compound & space group & system & method & remark & result & expt. \\
\hline
MgHg2CdSe4 & I-42m & - & r2SCAN + SOC & The undoped crystal's own electrons and holes change the coefficient by 10 μV/K or more up to 10¹⁸ per cm³ at 600 K and up to 10¹⁹ at 900 K, and the second set's often at heavier doping and lower temperature too. Those values, of which some even have their sign reversed, hang on the gap, and on giving electrons and holes the same relaxation time. r2SCAN usually makes a gap too narrow. HSE06 gives these bands a gap of 1.03 eV & σ/τ (undoped, 600 K) 0.013 ×10¹⁸ per Ω m s; σ/τ (undoped, 900 K) 0.16 ×10¹⁸ per Ω m s & - \\
VAlO$_{4}$ & Fd$\bar{3}$m & - & PBEsol & - & lowest zone-center optical phonon frequency (negative if imaginary) 142.8 cm^-1; average electronic part of the relative permittivity 4.341; long-wavelength refractive index n$_{∞}$ averaged over polarisation directions 2.083; optical anisotropy Δn (n$_{e}$ − n$_{o}$) 0.000 & - \\
cubic ScF$_{3}$(100)/cubic PbS(100) stack & - & - & r2SCAN+rVV10 with HSE06 band edges & - & valence band offset E$_{v}$(ScF$_{3}$) − E$_{v}$(PbS) -5.27 eV; conduction band offset E$_{c}$(ScF$_{3}$) − E$_{c}$(PbS) 3.08 eV & - \\
breithauptite (NiSb) & P6$_{3}$/mmc & (21$\bar{3}$1) surface plane, no spin & r2SCAN & - & surface formation energy 1.0 J m-2 & - \\
Sc$_{4}$P$_{2}$SbAsO$_{16}$ & Immm & +1.2% uniaxial strain along [010] & PBEsol & - & onset energy of strong light absorption (abs. coeff. 10/μm) 4.465 eV; reflectivity R(λ = 589 nm) 15.36 %; 589 nm refractive index 2.286; k at 589 nm 0.076; 193 nm refractive index 2.285; k at 193 nm 0.841 & - \\
6H-ZnS & P6$_{3}$mc & -2% biaxial strain in the (10-10) plane & PBEsol & - & computed direct band gap 2.145 eV & unstrained ZnS (6H, P63mc): band gap = 3.84 eV \\
MgTm$_{5}$SrS$_{8}$ & Immm & - & r2SCAN & - & D$_{calc}$ 6.15 g/cm3; decomposition energy (negative if stable) 50 meV atom⁻¹; density of states at the Fermi energy 0.21 per eV per atom & - \\
Y$_{2}$BaO$_{4}$ & Cmcm & - & r2SCAN & - & specific heat at constant volume at 298 K 0.391 kJ/(kg K) & - \\
Sc2MgO & R-3m & - & r2SCAN & - & Sc-site V$_{zz}$ 2.04 ×10²¹ V/m²; Sc-site field-gradient asymmetry parameter 0.00; abs(C$_{Q}$) for Sc 10.9 MHz; highest-frequency Sc NQR line 2.33 MHz; Mg-site V$_{zz}$ -2.02 ×10²¹ V/m²; Mg-site field-gradient asymmetry parameter 0.00 & - \\
Cu2CdSnTeSe3 & Cm & In on Cd's site & r2SCAN+rVV10 with HSE06 band edges & - & ε(+/0) − E$_{v}$ 0.59 eV; E$_{c}$ − ε(+/0) 0.01 eV & - \\
Ag2CdSiTeS3 & Cm & - & r2SCAN & signs depend on the cell's orientation & r$_{51}$^el -2.03 pm/V; r$_{13}$^el -2.01 pm/V; r$_{42}$^el -0.27 pm/V; r$_{53}$^el -1.19 pm/V; r$_{11}$^el -0.68 pm/V; r$_{31}$^el -1.17 pm/V & - \\
TlH2N & P21/m & +1.5% biaxial strain in the (001) plane, other dimensions held & HSE06 & doubtful: a control may not isolate what it is meant to, or may not be quite as described & computed direct band gap 1.919 eV & - \\
InLiI$_{4}$O$_{12}$ & - & 2D form & HISS & - & conduction band minimum below the vacuum level 3.0 eV & - \\
Hg2PaCl5 & I4/mmm & - & r2SCAN+rVV10 & - & total magnetic moment per atom 0.1 μB per atom & - \\
CsRb3Pd2H8 & P-4 & at 4 GPa & r2SCAN & - & mean atomic volume 18 Å³ per atom & - \\
Sn$_{3}$In$_{2}$Sr$_{3}$ & Cmcm & - & r2SCAN & metallic, and in good metals electrons carry most of the heat & Pugh's ductility index (B/G) 2.31; longitudinal sound velocity v$_{L}$ 3.22 km/s; S-wave velocity V$_{S}$ 1.69 km/s; Debye sound velocity v$_{D}$ 1.89 km/s; θ$_{D}$ 177 K; amorphous limit of the lattice thermal conductivity 0.37 W/(m·K) & - \\